Computed values

With r²SCAN+rVV10 with HSE06 band edges, we obtain for the argon (110)/gadolinium oxide (110) interface (remark: 4f levels left out) a valence offset (film less substrate) of -5.54 eV and a conduction offset (film less substrate) of -0.52 eV.
Calculations on the cubic zinc sulfide (110)/Si3Ge (112) [diamond structure (110)] interface, fit 4 with r²SCAN+rVV10 with dielectric-dependent hybrid r²SCAN band edges (remark: this method missed its lab check) yield a valence offset (film less substrate) of -2.26 eV and a conduction offset (film less substrate) of 0.90 eV.
With r²SCAN+rVV10 with HSE06 band edges, we obtain for the Sr2SnS4 (100)/zinc silicate (11-20) interface a valence offset (film less substrate) of 1.78 eV and a conduction offset (film less substrate) of 0.52 eV.
Calculations on the BaMg2As2 (0001)/barium fluoride (111) interface, fit 2 with r²SCAN+rVV10 with HSE06 band edges yield a valence offset (film less substrate) of 5.82 eV and a conduction offset (film less substrate) of -1.44 eV.
Calculations on the ε-GaSe (0001)/thulium oxysulfide (0001) interface with r²SCAN+rVV10 with HSE06 band edges (remark: 4f levels left out) yield a valence offset (film less substrate) of 0.0211 eV and a conduction offset (film less substrate) of -2.33 eV.
Calculations on the bismuth triiodide (0001)/barium fluoride (111) interface with r²SCAN+rVV10 with HSE06 band edges yield a valence offset (film less substrate) of 2.12 eV.
With r²SCAN+rVV10 with HSE06 band edges, we obtain for the potassium trisulfide (110)/Hf2N2S (0001) interface a valence offset (film less substrate) of 0.08 eV and a conduction offset (film less substrate) of 0.70 eV.
Calculations on the sodium magnesium fluoride (001)/potassium sulfate (001) interface with r²SCAN+rVV10 with HSE06 band edges yield a valence offset (film less substrate) of -1.87 eV and a conduction offset (film less substrate) of 0.161 eV.
Calculations on Fm-3m K2Te(111) on P-6m2 GaSe(0001) with r²SCAN+rVV10 with HSE06 band edges yield a valence offset (film less substrate) of 1.03 eV and a conduction offset (film less substrate) of 2.03 eV.
Calculations on Pnma Sb2Se3(100) on I-42d ZnSnAs2(110) with r²SCAN+rVV10 with HSE06 band edges yield a valence offset (film less substrate) of -0.73 eV and a conduction offset (film less substrate) of -0.03 eV.
Calculations on the LaAsTe (101)/lanthanum hafnate (110) interface with r²SCAN+rVV10 with HSE06 band edges yield a valence offset (film less substrate) of 3.72 eV and a conduction offset (film less substrate) of -1.73 eV.
With r²SCAN+rVV10 with HSE06 band edges, we obtain for the arsenic telluride (001)/magnesium selenide (100) interface a valence offset (film less substrate) of 0.58 eV and a conduction offset (film less substrate) of -1.29 eV.
Calculations on the tin monoxide (001)/tribarium silicate (110) interface with r²SCAN+rVV10 with HSE06 band edges yield a valence offset (film less substrate) of 2.03 eV and a conduction offset (film less substrate) of -2.67 eV.
Calculations on Pnnm FeP2(001) on Cm ScAl3N4(010) [wurtzite (11-20)] with r²SCAN+rVV10 with HSE06 band edges yield a valence offset (film less substrate) of 2.13 eV and a conduction offset (film less substrate) of -1.29 eV.
Calculations on the copper niobium sulfide (110)/cubic cadmium selenide (110) interface with r²SCAN+rVV10 with HSE06 band edges yield a valence offset (film less substrate) of 0.118 eV and a conduction offset (film less substrate) of 1.31 eV.
Calculations on P-4m2 AlInP2(112) [zincblende (110)] on Pm-3m KHgF3(110) with r²SCAN+rVV10 with HSE06 band edges yield a valence offset (film less substrate) of 1.21 eV and a conduction offset (film less substrate) of 1.23 eV.